Computed values

GaMg3La4 (R-3m) (at 3 GPa) was studied in r²SCAN (remark: without LO-TO splitting), where its top zone-centre optical mode equals 223 cm-1.

Within r2SCAN+rVV10, C6H14O (C2/m) is found to have a hole effective mass along [010] of 3.0 m₀ and a m_h* along c of 5.2 m₀.